Simulation summary

When SrPd3P (P4mm) is calculated with r2SCAN, the plasma frequency is 3.74 eV, the rms band velocity at the Fermi level is 5.31 ×10⁵ m/s, the bulk resistivity × electron mean free path is 19.7 ×10⁻¹⁶ Ω m², the ħω_p,min is 3.73 eV, the ω_p,max is 3.76 eV and the product of bulk resistivity and mean free path (ρ_0λ) along the optimal axis is 19.4 ×10⁻¹⁶ Ω m². We ran r2SCAN on K (Cmcm) and found that its plasma frequency is 4.28 eV, its rms band velocity at the Fermi level is 8.56 ×10⁵ m/s, its bulk resistivity × electron mean free path is 23.0 ×10⁻¹⁶ Ω m², its ħω_p,min is 4.27 eV, its ω_p,max is 4.29 eV and its product of bulk resistivity and mean free path (ρ_0λ) along the optimal axis is 22.8 ×10⁻¹⁶ Ω m². In experiments on K (Im-3m), the plasma energy is 3.84 eV (300 K, extrapolated from infrared, Drude fit from infrared).